DFT results

According to r²SCAN+rVV10, HgSnSe (space group P3m1, No. 156) has a K0 of 26 GPa.
At the DFT (r2SCAN) level, Ag3Sc3TiS8 (space group R-3m) shows a K0 of 68 GPa.
At the DFT (r2SCAN) level, La2RuAuC (space group P4/mmm) shows a K0 of 103 GPa.
At the DFT (PBEsol) level, BaCaPF (space group P4/nmm, No. 129) shows a K0 of 39 GPa.
At the DFT (r2SCAN) level, SrMg4Ag (space group Pmma, No. 51) shows a K0 of 35 GPa.
According to DFT (PBEsol), NbO2 (space group I41/amd, No. 141) has a K0 of 201 GPa. Experimentally, NbO2 (I41/a) has a bulk modulus of 235 GPa.
According to r²SCAN+rVV10, Sr6Sn2NF (space group Fm-3m) has a K0 of 43 GPa.
According to DFT (r2SCAN), Nb4N5 (space group I4/m) has a K0 of 290 GPa.
According to DFT (r2SCAN), La3Ni2IrZn3 (space group P-62m, No. 189) has a K0 of 79 GPa.
According to PET-OMAD-S (machine-learned potential), Zn5Se3Te2 (space group C2/m) has a K0 of 56 GPa.
According to DFT (r2SCAN), Sc2HfRh3Ge3 (space group Amm2, No. 38) has a K0 of 167 GPa.
At the DFT (r2SCAN) level, MoPd6In (space group P4/mmm) shows a K0 of 184 GPa.
At the DFT (r2SCAN) level, La2Cu2O5 (space group Pbam) shows a K0 of 136 GPa.
According to DFT (r2SCAN), Y4C7 (space group P21/c, No. 14) has a K0 of 118 GPa.
According to PET-OMat-S (machine-learned potential), LaZnSi (space group P63/mmc) has a K0 of 74 GPa.
At the rigid-ion Morse (force field) level, Sr5BaO6 (space group C2/m, No. 12) shows a K0 of 72 GPa.
At the DFT (r2SCAN) level, Cs2AgF4 (space group Cmce, No. 64) shows a K0 of 31 GPa.
According to DFT (LDA), Ta2Co3NiSi4 (space group P-4m2, No. 115) (remark: doubtful) has a K0 of 240 GPa.
According to DFT (PBEsol), Ba3Sr3ZrO8 (space group C2/m, No. 12) has a K0 of 86 GPa.
According to DFT (r2SCAN), SrB2S4 (space group R-3, No. 148) has a K0 of 29 GPa.
At the DFT (r2SCAN) level, Zr6AuSn2 (space group P-62m) shows a K0 of 117 GPa.
At the PET-OMat-S (machine-learned potential) level, RbLiTlSb (space group R3m) shows a K0 of 15 GPa.
According to DFT (r2SCAN), Ba2Sr3Mg3 (space group Immm, No. 71) has a K0 of 14 GPa.
At the r²SCAN+U level, Fe2Sn(PO4)3 (space group R-3c, No. 167) shows a K0 of 134 GPa.